MnIn₂O₄ in Fd3̄m / r²SCAN+U / bulk modulus: 149 GPa
W₄Nb₃ in R3̄m / PET-OMAD-S (machine-learned potential) / bulk modulus: 226 GPa
Ba₃Mg₄Sn₄ in Immm / r²SCAN / bulk modulus: 38 GPa
NaGaO₂ in R3̄m / r²SCAN / bulk modulus: 137 GPa